Computed values

| Compound | Symmetry | Case | measured | Method | Result |
|---|---|---|---|---|---|
| hexagonal AuGa3Sr2 | P-6m2 | - | - | r2SCAN meta-GGA | total magnetic moment per atom 0.0 μ_B/atom |
| wurtzite BP | P63mc | +3% uniaxial strain along [0001], other dimensions held | unstrained BP (F-43m): band gap = 2.0 eV (298 K) | GW (G0W0@PBE) | computed E_g 1.7 eV |
| tetragonal AlO4Ta | I41md | - | - | r2SCAN meta-GGA | static dielectric constant κ 30 |
| cubic HfPtSi | F-43m | +1.5% (111) biaxial strain, out-of-plane dimension fixed | - | DFT (PBE) | computed E_g 1.2 eV |